1. Cr3GaN in Cmcm: MACE-MPA-0 (machine-learned potential) volume of the conventional unit cell (Z = 4) 219.7 Å³, volume per atom 10.99 Å³
2. ζ-V$_{4}$C$_{3}$: PET-OMat-S (machine-learned potential) volume of the conventional unit cell (hexagonal axes, Z = 3) 206.8 Å³